When Cu2SiSe3 [Imm2] is calculated with r2SCAN+SOC, the average DOS within approximately ±0.2 eV of the Fermi level is 0.074 states/eV per atom.
We ran DFT (r2SCAN) on LuCu6O8Br [Fm-3m] and found that its interband contribution to ε_2 at 3 eV is 4.4 and its interband contribution to ε_2 at 5 eV is 2.0.
We ran DFT (r2SCAN) on RbIO2F2 [Pca21] and found that its √⟨u_a²⟩ of O at 298 K is 0.185 Å, its b-axis RMS displacement of O at 298 K is 0.203 Å, its r.m.s. amplitude of thermal vibration of O along the c-axis at T = 298 K is 0.179 Å, its √⟨u_a²⟩ of F at 298 K is 0.203 Å, its b-axis RMS displacement of F at 298 K is 0.168 Å and its r.m.s. amplitude of thermal vibration of F along the c-axis at T = 298 K is 0.232 Å.
When GeSiAs2 [R3m] is calculated with r2SCAN+rVV10, the cell volume per atom is 23.4 Å3/atom.
We ran DFT (r2SCAN) on YAg3S3 [#148] (remark: without LO-TO splitting) and found that its highest phonon wavenumber at q = 0 (without LO–TO splitting) is 306 cm-1.
When Cr2Te2IBr [Pmm2] is calculated with r2SCAN+rVV10, the closest Cr–Br contact distance is 2.55 Å, the closest Cr–I contact distance is 2.71 Å and the closest Cr–Te contact distance is 2.72 Å.
We ran r2SCAN with HSE06 band edges on a Sr vacancy (V_Sr) in SrCa(CO3)2 [#26] (in the growth that favours it most) (remark: further charges may be stable) and found that its E_f(q = +2, E_F = E_VBM) is 4.52 eV, its E_f(q = 0, E_F = E_VBM) is 4.01 eV, its E_f(q = -1, E_F = E_VBM) is 4.17 eV and its E_f(q = -2, E_F = E_VBM) is 6.63 eV.
We ran DFT (r2SCAN) on CaAu11Ge [#12] and found that its Au 5d orbital occupancy per atom is 9.8, its barycentre of the filled part of the Au 5d band referenced to the Fermi energy is -4.48 eV, its Ge 4s orbital occupancy per atom is 1.7, its barycentre of the filled part of the Ge 4s band referenced to the Fermi energy is -9.10 eV, its Ge 4p orbital occupancy per atom is 3.1 and its barycentre of the filled part of the Ge 4p band referenced to the Fermi energy is -4.42 eV.